DFT results

TlBa2Sr2V3O12 in R-3m was studied in r²SCAN, where its calculated electronic band gap equals 3.86 eV.

Within HSE, β-Mg2V2O7 (-3% biaxial strain parallel to (010), zero out-of-plane strain) is found to have a calculated electronic band gap of 4.27 eV.

Ti5NbAl6 in Immm was studied in r²SCAN, where its calculated electronic band gap equals 0.00 eV.

A random solid solution of LaV0.125Y0.875O3 in Pnma was studied in HSE, where its calculated electronic band gap equals 3.17 eV.